* orthorhombic FeLuO3 (Pnma): revPBE+D3 unit-cell volume (20 atoms) 219.8 Å³, volume per atom 10.99 Å³
* PTO (Amm2): PBE+U unit-cell volume (Z = 2) 128.4 Å³
* CaLaS2 (R-3m): LDA unit-cell volume (hexagonal axes) 273.5 Å³, number of atoms in the cell 12
* BGa4P5 (I-4m2): BLYP+D3(BJ) unit-cell volume (20 atoms) 373.8 Å³, volume per atom 18.69 Å³